First-principles data

DFT (r2SCAN) predicts that tetragonal InAg₂CaS₄ (I-42m) has an average volume per atom of 22.1 A^3/atom.
r2SCAN+DMFT at 600 K gives orthorhombic Mn₃K₂F₉ (Cmmm) (double counting: following, bands: r2scan, kelvin: 600) a DMFT fractional weight of one magnetic ion species in the states at the poorer gap edge of 68 %.
DFT (r2SCAN) gives the (100) surface plane of cubic Sn₂K₂O₃ (I2₁3) (terminated by a half-occupied layer of K₄O₂ over O, from the bulk band edges) (remark: The ionisation energy lies outside the usual range, so it may be wrong) a VBM depth below vacuum of 1.26 eV.
DFT (r2SCAN) gives tetragonal Co₂NbMg (P4/mmm) a plasma frequency ωp of 3.30 eV, a Fermi velocity vF (rms) of 3.79 ×10⁵ m/s, a ρ0λ product of 18.2 ×10⁻¹⁶ Ω m², a lowest plasma frequency ωp of 1.94 eV, a largest intraband plasma frequency of 3.80 eV and a ρ × λ (best axis) of 13.7 ×10⁻¹⁶ Ω m².
DFT (r2SCAN) gives monoclinic Al₂Cu₂Te₃S (C2) a refractive index nb (E ∥ b) of 2.837, an index of refraction (polarization at polar angle 72° from z, azimuth 0° from x) of 2.842 and an index of refraction (polarization at polar angle 18° from z, azimuth 180° from x) of 2.851.
r2SCAN+U gives MnSc2SnO6 (R3) (at 600 K) a phononic part of the thermal conductivity for heat flow along the crystallographic a axis of 4.4 W/m·K, a lattice contribution to the b-axis thermal conductivity of 4.4 W/m·K and a phonon thermal conductivity parallel to c of 4.5 W/m·K.
r2SCAN+U gives monoclinic WCrO₃ (P2₁/c) a vibrational Helmholtz energy A_vib at 50 K of 67 meV atom⁻¹, a vibrational Helmholtz energy A_vib at 100 K of 66 meV atom⁻¹, a vibrational Helmholtz energy A_vib at 200 K of 58 meV atom⁻¹, a vibrational Helmholtz energy A_vib at 298 K of 42 meV atom⁻¹, a vibrational Helmholtz energy A_vib at 600 K of -41 meV atom⁻¹ and a vibrational Helmholtz energy A_vib at 1000 K of -207 meV atom⁻¹.
DFT (r2SCAN) predicts that Be (Im-3m) has a dNN(Be–Be) of 2.17 Å.
DFT (r2SCAN) predicts that rhombohedral V₉Nb₂Zr (R-3m) has a Nb quadrupolar coupling magnitude of 29.0 MHz and a frequency of the uppermost Nb NQR line of 4.84 MHz.
r2SCAN+rVV10 predicts that orthorhombic CH₅FO₄PSc (P2₁2₁2₁) has an rms vibrational amplitude of C in the a direction at 298 K of 0.172 Å, an rms displacement of C along the b axis at 298 K of 0.119 Å, an rms displacement of C along c at 298 K of 0.139 Å, an rms vibrational amplitude of P in the a direction at 298 K of 0.104 Å, an rms displacement of P along the b axis at 298 K of 0.092 Å and an rms displacement of P along c at 298 K of 0.096 Å.
DFT (r2SCAN) predicts that tetragonal Sn₂InMg (P4/mmm) has an unscreened plasma energy of the conduction electrons of 9.06 eV, a smallest principal value of unscreened ħω_p of 8.13 eV, a lowest plasmon frequency of 12.43 eV, a plasmonic quality factor −ε1/ε2 at 633 nm of 1.5, an αs (opaque sample) of 14 % and a VLT (10 nm film) of 13 %.
r2SCAN+U predicts that cubic nickel germanate (Fd-3m) (600 K) has a median mean free path of heat carriers of 67 nm, a median phonon group velocity (heat-carrying modes) of 3.8 km/s and a median heat-carrier lifetime of 15 ps.